Calculated properties

Within HSE06, Rb3SbSe4 [I-43m] is found to have a cell volume V (16 atoms) of 597.2 Å³.
SnSi4GeC6 [Cm] was studied in GFN1-xTB (tight binding), where its cell volume V (Z = 2) equals 280.7 Å³.
NaBP₂O₇ [P2₁/c, #14] was studied in r2SCAN+rVV10, where its cell volume V equals 524.9 Å³ and its number of formula units Z equals 4.
Within r2SCAN, MoGa₄ [Cmmm, #65] is found to have a cell volume V of 177.8 Å³ and a number of formula units Z of 2.
beta-Sn₃N₄ was studied in MS2, where its cell volume V equals 233.0 Å³ and its number of atoms in the cell equals 14.
LaYO₃ [P6̄m2, #187] was studied in HSE06, where its cell volume V equals 102.3 Å³ and its number of formula units Z equals 1.
MnTe [I4/m] was studied in PBEsol, where its cell volume V equals 332.7 Å³ and its number of formula units Z equals 8.
Within r2SCAN, NiPdAgIn [F4̄3m, #216] is found to have a cell volume V (16 atoms) of 248.8 Å³.
Within PBEsol, NbFeNiIn [Imm2, #44] is found to have a cell volume V of 114.5 Å³ and a number of formula units Z of 2.
wurtzite AlN [P63mc] was studied in r2SCAN+rVV10, where its cell volume V (4 atoms) equals 41.40 Å³.
FeCoB2 [Pmc21] was studied in SevenNet-l3i5 (machine-learned potential), where its cell volume V (8 atoms) equals 62.88 Å³ and its volume per atom equals 7.860 Å³.
Within HSE06, SrBiF5 [Immm] is found to have a cell volume V (Z = 2) of 299.3 Å³.
Within PET-MAD-S 1.6 (machine-learned potential), Li₂GeSe₃ [Imm2, #44] is found to have a cell volume V (Z = 2) of 283.9 Å³.
Within SevenNet-l3i5 (machine-learned potential), Sc4CdSnC2 [P-6m2] is found to have a cell volume V of 148.2 Å³ and a number of formula units Z of 1.
Cs₂WO₂S₂ [C2/c, #15] was studied in PET-OMat-S (machine-learned potential), where its cell volume V equals 889.0 Å³ and its number of formula units Z equals 4.
Within SevenNet-0 (machine-learned potential), SbPO₅ [P4/nmm, #129] is found to have a cell volume V (Z = 2) of 166.5 Å³.
Within MS2, NbAuAl [I4mm] is found to have a cell volume V (6 atoms) of 98.54 Å³.
Within PBEsol, ZrSi₂ [P2₁/m, #11] is found to have a cell volume V of 98.00 Å³ and a number of formula units Z of 2.
VO [P6₃/mmc, #194] was studied in r2SCAN, where its cell volume V (4 atoms) equals 38.72 Å³.
Within PBE+D3(BJ), VSnSe4 [C2/m] is found to have a cell volume V (12 atoms) of 267.6 Å³ and a volume per atom of 22.30 Å³.
Within PBEsol, LaPd₂Ge₂ [I4/mmm, #139] is found to have a cell volume V of 189.9 Å³ and a number of formula units Z of 2.
Gd3Au5O12 [C2/c] was studied in r2SCAN, where its cell volume V equals 1073 Å³, its number of atoms in the cell equals 80 and its volume per atom equals 13.41 Å³.
Within LDA, InAlGaBP₄ [Pm, #6] is found to have a cell volume V of 150.3 Å³ and a number of formula units Z of 1.
AlInN₂ [P4/mmm, #123] was studied in r2SCAN, where its cell volume V equals 42.98 Å³, its number of formula units Z equals 1 and its volume per atom equals 10.75 Å³.